{"formula": "Ba₄Ti₃O₁₀", "sg": "Fmm2", "case": "V_O, Wyckoff 8c, x = 0, y = 0.07, z = 0.52, in the chemical potential limit that most favors the defect", "xc": "r2SCAN with HSE06 band edges", "remark": "further charges may be stable", "defect formation enthalpy with the Fermi energy at midgap [eV]": -2.70}
{"formula": "Ag2Ta4O11", "sg": "R-3c", "case": "interstitial O, in equilibrium with the phases into which the crystal would decompose", "xc": "r2SCAN with HSE06 band edges", "defect formation enthalpy with the Fermi energy at midgap [eV]": 0.95}
{"formula": "anorthite (CaAl₂Si₂O₈)", "sg": "P1̄", "case": "Al_Si, Wyckoff position 2i (0.4, 0.76, 0.45), at the chemical potential limit that most favours the defect", "xc": "r2SCAN with HSE06 band edges", "defect formation enthalpy with the Fermi energy at midgap [eV]": 0.80}
{"formula": "monoclinic As₂Se₃", "sg": "P2₁/c", "case": "Br_Se, crystallographic site 4e at (0.13, 0.62, 0.6), synthesis conditions most favoring the defect", "xc": "r2SCAN+rVV10 with HSE06 band edges", "defect formation enthalpy with the Fermi energy at midgap [eV]": 1.37}
{"formula": "ordered GaAs₀.₂₅P₀.₇₅", "sg": "P4̄3m", "case": "Pᵢ, in the growth limit that most favours this defect", "xc": "r2SCAN with HSE06 band edges", "defect formation enthalpy with the Fermi energy at midgap [eV]": 3.59}
{"formula": "Rb2Hg2SnTe4", "sg": "C2/m", "case": "Ba on Rb's site, in the growth that favours it most", "xc": "r2SCAN+rVV10 with HSE06 band edges", "defect formation enthalpy with the Fermi energy at midgap [eV]": 0.44}
{"formula": "Ag₂PO₃F", "sg": "C2/c", "case": "Fᵢ, in the growth limit that most favours this defect", "xc": "r2SCAN with HSE06 band edges", "remark": "further charges may be stable", "defect formation enthalpy with the Fermi energy at midgap [eV]": 1.32}
{"formula": "InGa3N4", "sg": "P3m1", "case": "N on In's site, in equilibrium with the phases into which the crystal would decompose", "xc": "r2SCAN with HSE06 band edges", "defect formation enthalpy with the Fermi energy at midgap [eV]": 3.99}
{"formula": "Cu₂MoO₄", "sg": "Fddd", "case": "Oᵢ, in the growth limit that most favours this defect", "xc": "r2SCAN with HSE06 band edges", "remark": "further charges may be stable", "defect formation enthalpy with the Fermi energy at midgap [eV]": 0.83}
{"formula": "ordered CaHf₀.₅Zr₀.₅O₃", "sg": "P2₁/c", "case": "Hᵢ, in the growth limit that most favours this defect", "xc": "r2SCAN with HSE06 band edges", "remark": "further charges may be stable", "defect formation enthalpy with the Fermi energy at midgap [eV]": 0.90}
{"formula": "WO3", "sg": "Pbcn", "case": "interstitial Cu, in the growth that favours it most", "xc": "r2SCAN with HSE06 band edges", "remark": "further charges may be stable", "defect formation enthalpy with the Fermi energy at midgap [eV]": -1.48}
{"formula": "Rb₃PdH₅", "sg": "P4/mbm", "case": "V_Pd, equilibrated with the crystal's decomposition phases", "xc": "r2SCAN with HSE06 band edges", "defect formation enthalpy with the Fermi energy at midgap [eV]": 1.77}
{"formula": "Cd2Sn2SbP3", "sg": "C2", "case": "Nb on Sn's site, in the growth that favours it most", "xc": "r2SCAN+rVV10 with HSE06 band edges", "defect formation enthalpy with the Fermi energy at midgap [eV]": 2.20}
{"formula": "Cu2MgSnSe4", "sg": "I-4", "case": "Sb on Sn's site, in the growth that favours it most", "xc": "r2SCAN with HSE06 band edges", "defect formation enthalpy with the Fermi energy at midgap [eV]": 0.70}
{"formula": "Pb₂Ti₃O₈", "sg": "C2/m", "case": "Pbᵢ, in the growth limit that most favours this defect", "xc": "r2SCAN+rVV10 with HSE06 band edges", "remark": "further charges may be stable", "defect formation enthalpy with the Fermi energy at midgap [eV]": 2.05}
{"formula": "RbAuBr₄", "sg": "P2₁/c", "case": "O_Br, position 4e, fractional coordinates 0.46, 0.7, 0.33, with the crystal's decomposition phases as atomic reservoirs", "xc": "r2SCAN+rVV10 with HSE06 band edges", "defect formation enthalpy with the Fermi energy at midgap [eV]": 2.49}
{"formula": "Ge₂As₂Te₅", "sg": "P3̄m1", "case": "V_As, in the growth limit that most favours this defect", "xc": "r2SCAN+rVV10 with HSE06 band edges", "defect formation enthalpy with the Fermi energy at midgap [eV]": -0.71}
{"formula": "CsSi(P₂O₇)F", "sg": "P2₁", "case": "Hᵢ, in the growth limit that most favours this defect", "xc": "r2SCAN with HSE06 band edges", "defect formation enthalpy with the Fermi energy at midgap [eV]": 2.23}
{"formula": "Al4SiC4", "sg": "P63mc", "case": "interstitial H, in the growth that favours it most", "xc": "r2SCAN with HSE06 band edges", "defect formation enthalpy with the Fermi energy at midgap [eV]": 1.24}
{"formula": "BiInTe₂", "sg": "R3m", "case": "Pm_Bi, in the growth limit that most favours this defect", "xc": "r2SCAN+rVV10 with HSE06 band edges", "remark": "The perfect crystal gains by a distortion that a defect or a carrier set off in another calculation, so it is probably unstable at 0 K, and these numbers are for the undistorted form", "defect formation enthalpy with the Fermi energy at midgap [eV]": 0.05}
{"formula": "Ba2MgB6O12", "sg": "R-3", "case": "Li on Mg's site, in the growth that favours it most", "xc": "r2SCAN with HSE06 band edges", "remark": "further charges may be stable", "defect formation enthalpy with the Fermi energy at midgap [eV]": 0.83}
{"formula": "monoclinic ZrO₂", "case": "Ni_Zr, in the growth limit that most favours this defect", "xc": "r2SCAN with HSE06 band edges", "defect formation enthalpy with the Fermi energy at midgap [eV]": 1.10}
{"formula": "AgAuCl₄", "sg": "C2/c", "case": "Ag_Au, equilibrated with the crystal's decomposition phases", "xc": "r2SCAN+rVV10 with HSE06 band edges", "remark": "further charges may be stable", "defect formation enthalpy with the Fermi energy at midgap [eV]": 0.87}
{"formula": "AcCl₃", "sg": "P6₃/m", "case": "O_Cl, in the growth limit that most favours this defect", "xc": "r2SCAN+rVV10 with HSE06 band edges", "defect formation enthalpy with the Fermi energy at midgap [eV]": 0.46}
{"formula": "SrLaAgSe₂S", "sg": "Cmcm", "case": "V_La, in the growth limit that most favours this defect", "xc": "r2SCAN+rVV10 with HSE06 band edges", "remark": "further charges may be stable", "defect formation enthalpy with the Fermi energy at midgap [eV]": 1.91}
{"formula": "Cs₃Al₂Sb₃", "sg": "P2₁/m", "case": "O_Sb, crystallographic site 2e at (0.68, 0.25, 0.27), synthesis conditions most favoring the defect", "xc": "r2SCAN+rVV10 with HSE06 band edges", "defect formation enthalpy with the Fermi energy at midgap [eV]": 1.25}
{"formula": "CdSe", "sg": "P6₃mc", "case": "Cd_Se, 2b site at fractional coordinates 1/3, 2/3, 0.44, optimal growth conditions for forming this defect", "xc": "r2SCAN+rVV10 with HSE06 band edges", "remark": "further charges may be stable", "defect formation enthalpy with the Fermi energy at midgap [eV]": 1.33}
{"formula": "AgMg₂InSe₄", "sg": "I4̄2m", "case": "Zn_In, in the growth limit that most favours this defect", "xc": "r2SCAN+rVV10 with HSE06 band edges", "defect formation enthalpy with the Fermi energy at midgap [eV]": 0.56}
{"formula": "ordered In₀.₇₅Al₀.₂₅N", "sg": "Cm", "case": "Sn_In, 2a position, fractional coordinates 0.49, 0, 0.49, equilibrated with the crystal's decomposition phases", "xc": "r2SCAN with HSE06 band edges", "remark": "further charges may be stable; Its formation energy is below zero at every Fermi level, so either the crystal takes up this defect in bulk, or a competing phase that would limit it isn't listed", "defect formation enthalpy with the Fermi energy at midgap [eV]": -0.84}
{"formula": "RbI₃", "sg": "Pnma", "case": "O_I, 4c site at fractional coordinates (0.34, 0.25, 0.35), chemical potentials from the compound's predicted decomposition products", "xc": "r2SCAN+rVV10 with HSE06 band edges", "defect formation enthalpy with the Fermi energy at midgap [eV]": 1.97}
{"formula": "Y2ZnO4", "sg": "C2/m", "case": "Cl on O's site, site 4i at 0.3 0 0.93, in the growth that favours it most", "xc": "r2SCAN with HSE06 band edges", "defect formation enthalpy with the Fermi energy at midgap [eV]": 0.67}
{"formula": "β-La2WO6", "sg": "P212121", "case": "Zr on La's site, site 4a at 0.07 0.08 0.92, in the growth that favours it most", "xc": "r2SCAN with HSE06 band edges", "remark": "further charges may be stable", "defect formation enthalpy with the Fermi energy at midgap [eV]": -0.30}